## Y2Pt3Al4Ge (P-4m2)
r²SCAN results
distance to the convex hull: 85 meV atom⁻¹
cohesive energy of the solid: 5.39 eV/atom
electronic DOS g(EF): 0.50 per eV per atom
Sommerfeld parameter γ from the bare DOS at EF: 11.7 mJ/(mol K²)
ρ: 8.48 g/cc
E_form (SOC): -1.029 eV/atom

## K2Ag (P6/mmm)
r²SCAN results
distance to the convex hull: 222 meV atom⁻¹
cohesive energy of the solid: 1.30 eV/atom
electronic DOS g(EF): 0.39 per eV per atom
Sommerfeld parameter γ from the bare DOS at EF: 2.73 mJ/(mol K²)
ρ: 2.72 g/cc

## Cu11Al9 (P2/m)
r²SCAN results
distance to the convex hull: 5 meV atom⁻¹
cohesive energy of the solid: 3.99 eV/atom
electronic DOS g(EF): 0.21 per eV per atom
Sommerfeld parameter γ from the bare DOS at EF: 10.0 mJ/(mol K²)
ρ: 5.78 g/cc

## Ta4CuB (P4/mcc)
r²SCAN results
distance to the convex hull: 16 meV atom⁻¹
cohesive energy of the solid: 7.28 eV/atom
electronic DOS g(EF): 0.53 per eV per atom
Sommerfeld parameter γ from the bare DOS at EF: 7.56 mJ/(mol K²)
ρ: 15 g/cc
E_form (SOC): -0.301 eV/atom

## ZrCoH3 (Cmcm)
r²SCAN results
distance to the convex hull: 0.0 meV atom⁻¹
cohesive energy of the solid: 3.93 eV/atom
electronic DOS g(EF): 0.20 per eV per atom
Sommerfeld parameter γ from the bare DOS at EF: 2.40 mJ/(mol K²)
ρ: 6.37 g/cc
experiment: density = 6.5 g/cm³

## V3Si2 (P4/mbm)
r²SCAN results
distance to the convex hull: 66 meV atom⁻¹
cohesive energy of the solid: 5.21 eV/atom
electronic DOS g(EF): 0.59 per eV per atom
Sommerfeld parameter γ from the bare DOS at EF: 6.90 mJ/(mol K²)
ρ: 5.32 g/cc

## FeIr5 (Cm)
PBEsol+DMFT results
Sommerfeld coefficient γ: 41.784 mJ/(mol K²)

## Ce2PrNd3N6 (C2/m)
r²SCAN results
distance to the convex hull: 1 meV atom⁻¹
electronic DOS g(EF): 0.43 per eV per atom
Sommerfeld parameter γ from the bare DOS at EF: 12.0 mJ/(mol K²)
ρ: 7.69 g/cc
total magnetic moment without the 4f contributions of Pr and Nd: 0.00 μB per formula unit

## NiSi2 (Pnnm)
PBEsol+DMFT results
Sommerfeld coefficient γ: 2.424 mJ/(mol K²)

## Li3Ga(BO3)2 (P-1)
r²SCAN results
vibrational entropy S_vib at T = 50 K: 7 J/(mol K)
vibrational entropy S_vib at T = 100 K: 34 J/(mol K)
vibrational entropy S_vib at T = 200 K: 102 J/(mol K)
vibrational entropy S_vib at T = 298 K: 167 J/(mol K)
vibrational entropy S_vib at T = 600 K: 323 J/(mol K)
vibrational entropy S_vib at T = 1000 K: 460 J/(mol K)

## SmOsSi3 (I4mm)
r²SCAN results
remark: 4f levels left out
distance to the convex hull: 21 meV atom⁻¹
electronic DOS g(EF): 0.35 per eV per atom
Sommerfeld parameter γ from the bare DOS at EF: 4.10 mJ/(mol K²)
ρ: 8.03 g/cc
E_form (SOC): -0.650 eV/atom

## GaGeTe3 (Cmc2_1)
r2SCAN+rVV10 results
distance to the convex hull: 72 meV atom⁻¹
cohesive energy of the solid: 3.07 eV/atom
electronic DOS g(EF): 0.46 per eV per atom
Sommerfeld parameter γ from the bare DOS at EF: 5.45 mJ/(mol K²)
ρ: 5.88 g/cc
E_form (SOC): -0.152 eV/atom

## BaAu2(SO4)4 (C2/m)
r²SCAN results
constant-volume heat capacity at 50 K: 97 J/(mol K)
constant-volume heat capacity at 100 K: 182 J/(mol K)
constant-volume heat capacity at 200 K: 294 J/(mol K)
constant-volume heat capacity at 298 K: 373 J/(mol K)
constant-volume heat capacity at 600 K: 490 J/(mol K)
constant-volume heat capacity at 1000 K: 538 J/(mol K)

## La8Sb4Te3 (C2/m)
r2SCAN+rVV10 results
distance to the convex hull: 75 meV atom⁻¹
cohesive energy of the solid: 5.03 eV/atom
electronic DOS g(EF): 0.54 per eV per atom
Sommerfeld parameter γ from the bare DOS at EF: 19.2 mJ/(mol K²)
ρ: 6.11 g/cc
E_form (SOC): -1.524 eV/atom

## Na3CeMn2Se6 (C2/m)
r²SCAN results
distance to the convex hull: 21 meV atom⁻¹
cohesive energy of the solid: 3.72 eV/atom
electronic DOS g(EF): 0.34 per eV per atom
Sommerfeld parameter γ from the bare DOS at EF: 9.5 mJ/(mol K²)
ρ: 4.69 g/cc

## Hf6PdTe2 (P-62m)
r²SCAN results
distance to the convex hull: 60 meV atom⁻¹
cohesive energy of the solid: 5.70 eV/atom
electronic DOS g(EF): 0.47 per eV per atom
Sommerfeld parameter γ from the bare DOS at EF: 9.99 mJ/(mol K²)
ρ: 12.56 g/cc
E_form (SOC): -0.496 eV/atom